r2SCAN+D3(BJ) run on skutterudite SrOs4Sb12 finished: unit cell volume = 813.8 Å³, number of atoms in the cell = 34
DFT (PBEsol) run on PtGaSi [F-43m, #216] finished: unit cell volume (Z = 4) = 198.8 Å³, volume per atom = 16.57 Å³
PET-MAD-S 1.6 (machine-learned potential) run on NaAlS2 [I-4m2, #119] finished: unit cell volume (8 atoms) = 161.8 Å³
r2SCAN+rVV10 run on Ni2AuCuSn4 [P312, #149] finished: unit cell volume (24 atoms) = 442.7 Å³
r2SCAN meta-GGA run on KRuO4 [I41/a] finished: unit cell volume (24 atoms) = 402.7 Å³, volume per atom = 16.78 Å³
r2SCAN meta-GGA run on Hf5Si3 [P63/mcm, #193] finished: unit cell volume = 293.4 Å³, number of formula units Z = 2
DFT (PBEsol) run on AgCuPdGe [F-43m, #216] finished: unit cell volume (16 atoms) = 232.5 Å³
DFT (PBEsol) run on K2NiF4-type Ca2GeO4 [I4/mmm] finished: unit cell volume = 162.6 Å³, number of formula units Z = 2
r2SCAN meta-GGA run on Pd9Zn3B [P21/c] finished: unit cell volume = 369.2 Å³, number of atoms in the cell = 26
MACE-MPA-0 (machine-learned potential) run on Al2SiO5 [Cmcm] finished: unit cell volume (Z = 4) = 303.5 Å³
MACE-MPA-0 (machine-learned potential) run on LaNbO4 [Pmn21] finished: unit cell volume = 195.3 Å³, number of formula units Z = 2
WC run on Ga3AlPSb3 [Cm] finished: unit cell volume (16 atoms) = 430.5 Å³